First-principles data

## Na3PuV2S6 in C2/m
r2SCAN results
NN V–S separation: 2.50 Å
NN Pu–S separation: 2.69 Å
NN Na–S separation: 2.74 Å

## SrCaSi(100) deposited on Si(111)
r2SCAN+rVV10 with HSE06 band edges results
VBO (film − the substrate): -0.160 eV
CBO (film − the substrate): -0.434 eV

## C₁₈H₁₀FeN₆Ni in Pnnm
r2SCAN+rVV10 results
number of 3d electrons per iron atom in filled states: 6.5
centroid of the occupied Fe 3d PDOS (E_VBM = 0): -1.10 eV
number of 3d electrons per nickel atom in filled states: 8.6
centroid of the occupied Ni 3d PDOS (E_VBM = 0): -2.30 eV
number of 2p electrons per carbon atom in filled states: 2.6
centroid of the occupied C 2p PDOS (E_VBM = 0): -5.25 eV

## K₃TeO₄F in P4̄3m
r2SCAN results
energy separation between the two highest valence bands: 0.00 eV

## MoO₃-II in P2₁/m, substitutional Sb impurity at the Mo site (Sb_Mo)
HSE06 results
(+3/+2) triple donor level above the valence band: 0.15 eV
(+3/+2) triple donor level below the conduction band: 3.39 eV

## Y₅Mg in C2/m
r2SCAN results
worst-axis ρ0λ: 38.4 ×10⁻¹⁶ Ω m²

## Rb₂BeSe₂ in Ibam
r2SCAN+rVV10 results
V/N: 28.8 Å^3/atom

## SrVSeO6 in P-31c
r2SCAN results
zz component of the Sr electric-field-gradient tensor in its principal axis system: -4.27 ×10²¹ V/m²
η of the EFG at Sr: 0.05
absolute value of the nuclear quadrupole coupling constant of strontium: 31.5 MHz
highest nuclear quadrupole resonance frequency of strontium: 5.25 MHz
zz component of the V electric-field-gradient tensor in its principal axis system: -8.03 ×10²¹ V/m²
η of the EFG at V: 0.24

## InAu2Sb in P4/mmm, +1% uniaxial strain along [100]
HSE06 results
mean density of states in a window of roughly ±0.2 eV centred on EF: 0.328 states/eV per atom
mean carrier speed at the Fermi energy: 12.08 10⁵ m/s

## KAgS in Pnma
r2SCAN+rVV10 results
second-order elastic constant C11: 20.0 GPa
second-order elastic constant C12: 13.6 GPa
second-order elastic constant C13: 12.4 GPa
second-order elastic constant C22: 48.8 GPa
second-order elastic constant C23: 15.8 GPa
second-order elastic constant C33: 15.7 GPa

## CrAu8 in I4/mmm
r2SCAN results
L* (CIELAB colour): 82
a*: 4
colour coordinate b*: 12
chroma C*: 13

## Y2Pt5Ga4 in P-3m1
MS2 results
density ρ: 11.90 g cm⁻³
D(EF): 0.44 per eV per atom